DFT results

[r2SCAN+rVV10] monoclinic K₈I₃Cl₄ (space group C2/m): electron population outside the atomic regions per formula unit = 0.54
[DFT-r2SCAN] tetragonal Sr₃Si₂ (space group P4/mbm): electron population outside the atomic regions per formula unit = 0.28
[DFT-r2SCAN] Cs6K7 (space group P63/mmc): electron population outside the atomic regions per formula unit = 0.86
[DFT-r2SCAN] orthorhombic YMg₄Ga₂ (space group Cmmm): electron population outside the atomic regions per formula unit = 0.36
[DFT-r2SCAN] Y7Zn3 (space group Amm2): electron population outside the atomic regions per formula unit = 0.24